orthorhombic Ta₃GeC (Cmcm, orthorhombic) | r2SCAN (remark: metallic, and in good metals electrons carry most of the heat) | B/G ratio: 2.02 | v_l: 5.31 km s⁻¹ | S-wave velocity V_S: 2.90 km s⁻¹ | average sound speed v_avg: 3.23 km s⁻¹ | θ_Debye: 394 K | glass limit of κ_lat: 1.0 W m-1 K-1
orthorhombic Mg₂CrN₃ (Cmc2₁, orthorhombic) | r2SCAN | calculated minimum direct energy gap: 0.28 eV
P21/m Nb2Se3(10-1) on P4/mcc NbTe4(100) | r2SCAN+rVV10 | work of separation W_sep: 0.395 J/m2 | shortest film–substrate distance: 3.08 Å | V_CPD: -0.0326 eV
tetragonal CaRuO₄ (I4₁/amd, tetragonal), (001) biaxial strain, ε = -3% | vdW-DF2 | maximum atom-resolved spin moment: 0.967 Bohr magnetons
TiSi3C4 (P3m1), at 5 GPa | r2SCAN | wavenumber of the lowest-lying optical phonon at the Brillouin zone centre (negative if imaginary): 115.5 cm-1 | direction-averaged lattice contribution to the thermal conductivity at 300 K: 147.2 W m-1 K-1 | 300 K lattice thermal conductivity (LTC) transverse to the c axis: 191.8 W m-1 K-1 | κ_L,c(300 K): 58.20 W m-1 K-1 | directionally averaged lattice thermal conductivity at 300 K without isotope scattering: 168.4 W m-1 K-1
hexagonal iron(III) arsenate (P6₄22, hexagonal) | r2SCAN+U | electron DOS effective mass: 23 m_0 | N_c at 300 K: 2.7e+21 cm^-3 | energy of the next same-spin conduction band above the lowest conduction band: 0.00 eV | m_h: 4.6 m_0 | hole DOS effective mass: 3.1 m_0 | effective density of states in the valence band at 300 K: 1.3e+20 cm^-3
rhombohedral V₈W₅ (R-3m, rhombohedral) | r2SCAN | heat of formation: 0.03 eV per atom
zinc-blende Si₀.₅Ge₀.₅ (F-43m, cubic), C dopant on a Si site next to a P dopant on a Si site, ordered alloy phase | HSE06 (remark: C_Si–P_Si(+1) can rearrange into a lower defect) | total spin moment for q = +1: 0 Bohr magnetons